Simulation summary

According to PBEsol, Sr2Pb4Te5S (C2/m) (on the lattice of Sr2Sn4Te5S) has a frequency of the lowest Γ-point optical mode (negative values denote imaginary frequencies) of 35.68 cm-1.
According to r2SCAN, KPdHfF$_7$ (Pnna) has a K/G of 1.78, a longitudinal wave velocity of 3.82 km s⁻¹, a shear sound velocity of 2.17 km s⁻¹, a Debye-averaged speed of sound of 2.41 km s⁻¹, a θ$_D$ of 295 K and a κ$_{min}$ of 0.77 W/(m·K).
According to r2SCAN, chalcopyrite CuInS2 (I-42d) has a largest thickness-shear coupling k² of 1.6 %, a largest thin-film piezoelectric coefficient e$_{31}$,f of 0.31 C/m2 and a highest figure of merit for piezoelectric energy harvesting of 0.9 GPa.
At the r2SCAN level, Mg6AgSn (P-6m2) shows a reflectance at 450 nm of 79 %, a reflectance at 550 nm of 81 %, a reflectance at 633 nm of 79 % and a reflectance at 650 nm of 78 %.
At the r2SCAN level, Mn2VSi (Fm-3m) shows a T$_C$ of 512 K, a mean-field critical temperature of 746 K, a Weiss temperature θ$_W$ of -1240 K and a magnon bandwidth W of 1020 meV.
According to r2SCAN, Sr$_3$Co$_2$Sn$_7$ (Cmmm) has a bulk modulus K of 55 GPa.
According to r2SCAN+rVV10, Cs$_3$Pm$_2$BiSe$_6$ (C2/m) (remark: 4f levels left out) has a formation energy relative to the convex hull of 0.0 meV atom⁻¹, a calculated density of 5.64 g/cm3 and a formation energy with SOC of -1.640 eV per atom.
At the PBEsol level, SrMgCu$_2$Zn$_2$ (P-3m1) shows a V/N of 18.9 Å³ per atom.
At the HSE06+D3(BJ) level, 1T-Nb$_2$CS$_2$ (at 0.5 GPa) shows a DOS within ~0.2 eV of E$_F$ of 0.233 states/eV per atom.
At the r2SCAN + spin-orbit coupling level, Tl$_3$Y$_3$HfS$_8$ (R-3m) shows a magnitude of the valence-band spin splitting of 0.00 meV, a valence-band spin-splitting coefficient α of 0.00 eV Å, a CB spin splitting of 0.00 meV and a spin-splitting coefficient α$_{CB}$ of 0.00 eV Å.
At the r2SCAN level, Ca$_2$CrN$_2$ (C2/m) shows a mean Bader charge on calcium atoms of 1.39 e, a mean Bader charge on chromium atoms of 0.68 e and a mean Bader charge on nitrogen atoms of -1.73 e.
According to dielectric-dependent PBE0, amorphous La2Sr2O5 on monolayer MoS2 (remark: a learned potential made the glass; this method failed its lab check) has a computed band-gap energy of the gate insulator of 4.543 eV.
At the r2SCAN level, Sr$_3$MgPt$_3$ (Cmcm) shows a N_4d(E$_F$) of Sr in states/(eV·Sr atom) of 0.38 and a N_5d(E$_F$) of Pt in states/(eV·Pt atom) of 0.18.
At the r2SCAN level, Li$_2$Ge$_2$Te$_3$ (R-3m) shows a V/N of 25.2 Å³ per atom.
At the r2SCAN level, Cu4TeSeS2 (I-4) shows a visible transmittance T$_{vis}$ at a film thickness of 10 nm of 84 %, a width of the hyperbolic region of 0.00 eV and an interband ε$_2$ averaged over 800–2500 nm of 20.
At the vdW-DF-C09 level, a nanosheet of ZnMoO$_4$ (zinc molybdate) (C2/c) (2 layers) shows a cleavage energy E$_{cl}$ of 0.55 J m-2.
At the r2SCAN level, La$_{12}$Ir$_6$In (Im-3) shows an E$_f$ of -0.64 eV per atom.
At the r2SCAN+rVV10 shifted to the HSE06 gap level, Na$_2$AgPaTe$_4$ (P2/m) shows a n (E ∥ a, λ = 589 nm) of 2.69, an index of refraction along b at a wavelength of 589 nm of 2.79 and a refractive index along c* at a wavelength of 589 nm of 3.05.
According to HSE06, the Ga$_{\mathrm{Sb}}$–Si$_{\mathrm{Sb}}$ pair in zinc-blende gallium antimonide (remark: Ga_Sb(0) may not be converged) has a binding energy E$_b$ (isolated defects minus complex) for Fermi energy at the valence band edge of 0.03 eV and a binding energy E$_b$ (isolated defects minus complex) for neutral pair from neutral constituents of 0.03 eV.
According to PBEsol, USb$_2$ (uranium diantimonide) (P4/nmm) (+1.5% uniaxial strain along [110]) has an average transverse strain of -0.275 %.
At the SCAN+rVV10 level, NiAgF$_4$ (Cmmm) shows a DOS spin polarization near E$_F$ of 99.20 % and a maximum local spin moment of 1.562 μ_B.
At the r2SCAN + spin-orbit coupling level, p-type carriers in SrY$_2$S$_4$ (Cmcm) shows a thermopower S with 1e+18 carriers/cm³ at 900 K of 720 uV/K, a thermopower S with 1e+19 carriers/cm³ at 900 K of 522 uV/K, a thermopower S with 1e+20 carriers/cm³ at 900 K of 328 uV/K and a thermopower S with 1e+21 carriers/cm³ at 900 K of 160 uV/K.
According to HSE06+BSE, ScAl$_2$BN$_4$ (Pm) has a binding energy of the lowest zero-momentum exciton of 0.403 eV, a photon energy of the first optically allowed exciton resonance of 4.131 eV and an index of refraction at 589 nm (excitons included) of 2.384.
According to r2SCAN+rVV10, CsCd$_2$Zn$_2$As$_3$ (P4mm) has a V/N of 25.0 Å³ per atom.
At the r2SCAN level, Ca$_6$EuO(PO$_4$)$_4$ (R-3m) shows an electron band mass of 0.63 mₑ.
According to r2SCAN, Mg$_4$Pd$_2$Sn$_5$ (P2/m) has a N(E$_F$) of 0.37 per eV per atom.
At the r2SCAN level, MgPdCu$_2$ (P4/mmm) shows a N_4d(E$_F$) of Pd in states/(eV·Pd atom) of 0.088 and a N_3d(E$_F$) of Cu in states/(eV·Cu atom) of 0.054.
At the full matrix elements in PBEsol, on HSE06's bands level, AlGeO$_3$ (P-31m) shows a μ$_n$ computed using full matrix elements of 160 cm2/V·s.
According to r2SCAN+DMFT at 600 K with a fixed double counting, MnFe3Al (P21/c) has a magnetic-ion character at the poorer band edge in DMFT, set to 0 if gapless or if a wide band determines the gap of 0.00 % and a site-averaged persistent magnetic moment μ_Mn in DMFT of 2.51 μ_B.
As measured, HgSO4 (Pmn21) has a refractive index of 1.81 (at 589 nm, middle principal value). At the HSE06+BSE level, HgSO4 (Pmn21) shows an index of refraction at 589 nm (excitons included) of 1.979.
According to r2SCAN, the (011) surface of TiNb4Mo3 (Pmmm) has a surface energy of 2.72 J m-2.
According to r2SCAN, the (001) face of BaTa$_2$O$_6$ (barium metatantalate) (Pmma) (outermost layer half a layer of O, subsurface O, from the bulk band edges) has a surface EA of 3.89 eV.